Calculated properties

GGA-PBE run on EuAuGe (Imm2) finished: total spin moment = 7.1 μB/formula unit
GGA-PBE run on K3LuV2O8 (P-3m1) finished: magnetic moment = 0.00 μB/formula unit
r²SCAN+U run on Ca2Ni3Mn2O12 (P-1) finished: magnetic moment = 0.00 μB per formula unit
r²SCANh run on beta-NaFeO2-type MgSnN2 finished: total magnetic moment = 0.00 μB per formula unit
HSE run on GaAl3N4 (Pmn21) finished: magnetic moment = 0.00 μB per formula unit
r²SCAN+U run on GaCrWO6 (Cmmm) finished: magnetic moment per formula unit = 0.00 μB
r²SCAN+rVV10 run on Bi2TeSe5 (P-3m1) finished: net magnetic moment = 0.00 μB/formula unit
r²SCAN run on Sr2LaZn (P4mm) finished: total spin moment = 0.98 μB per formula unit